Computed values

Calculations on B on P's site in Na3BP2 (P21/c) (site 4e at 0.45 0.06 0.73, in the growth that favours it most) with r²SCAN with HSE06 band edges yield an E_form at the VBM (q = +1) of 3.36 eV, an E_form at the VBM (q = 0) of 3.39 eV, an E_form at the VBM (q = -1) of 4.62 eV and an E_form at the VBM (q = -2) of 6.79 eV.

Calculations on Co5Pt6 (No. 71) with r²SCAN+rVV10 yield a total magnetic moment per atom of 1.16 μB/atom.

Calculations on As at the Se position (As_Se) (site 3 of 3) in Zr2TiSe3Te3 (No. 156) (substitution level 1/12) with rVV10 yield a substitution energy of 1.59 eV.

Calculations on Ta2MoVC4 (No. 25) with DFT (PBEsol) yield an average DOS within approximately ±0.2 eV of the Fermi level of 0.773 states/eV per atom, a Voigt–Reuss–Hill shear modulus of 157.0 GPa, a Young's modulus E in the Hill approximation of 404.1 GPa, a Poisson's ratio (Hill) of 0.287, a longitudinal wave velocity of the polycrystalline aggregate of 6.908 km s⁻¹ and a S-wave velocity of the polycrystalline material of 3.773 km s⁻¹.

Calculations on the Be6NiZn (11-20) surface (No. 166) (3.7 Å thick film) with HSE06 hybrid DFT yield a theoretical E_gap of 0.00 eV.

Calculations on Mg6ZnAl (P-6m2) with r2SCAN meta-GGA yield an interband part of Im ε(ω) at a photon energy of 0.5 eV of 142, an interband part of Im ε(ω) at a photon energy of 0.75 eV of 110, an interband part of Im ε(ω) at a photon energy of 1 eV of 92, an interband part of Im ε(ω) at a photon energy of 1.25 eV of 48, an interband part of Im ε(ω) at a photon energy of 1.5 eV of 32 and an interband part of Im ε(ω) at a photon energy of 2 eV of 16.

With r2SCAN meta-GGA, we obtain for Ra3Nb2O2(PO4)4 (No. 2) a niobium electric field gradient (V_zz) of 5.14 ×10²¹ V/m², a Nb-site field-gradient asymmetry parameter of 0.91, a size of the Nb NMR quadrupolar coupling C_Q of 39.8 MHz and a highest pure quadrupole resonance frequency of niobium of 6.17 MHz.

With r2SCAN meta-GGA, we obtain for Mg3Pd2Ga (No. 227) (remark: metallic, and in good metals electrons carry most of the heat) a B/G ratio of 2.15, a v_l of 5.09 km s⁻¹, a v_t of 2.73 km s⁻¹, an average sound speed v_avg of 3.05 km s⁻¹, a T_Debye of 351 K and a κ_L,min of 0.88 W/m·K.

With r2SCAN meta-GGA, we obtain for wurtzite-stannite Ag2ZnGeS4 a powder d_eff of 12.7 pm/V, a max. d_SHG (all polarizations parallel) of 28.6 pm/V and a Miller δ of 0.084 pm/V.

Calculations on Al on Si's site in La2SiO5 (P21/c) (in the growth that favours it most) with r²SCAN with HSE06 band edges (remark: further charges may be stable) yield a formation energy ΔE_f with the Fermi level at the center of the bandgap of -0.42 eV.

With r2SCAN meta-GGA, we obtain for ZrNb4Ru5 (No. 123) a N(E_F) of 1.02 per eV per atom.

With DFT (PBEsol), we obtain for Ga3PAs2 (No. 25) a lowest zone-center optical phonon frequency (negative if imaginary) of 58.81 1/cm, a directionally averaged lattice thermal conductivity κ_L at 300 K of 29.20 W/m·K and an isotopically pure lattice thermal conductivity κ_pure at 300 K, averaged over x, y and z of 29.68 W/m·K.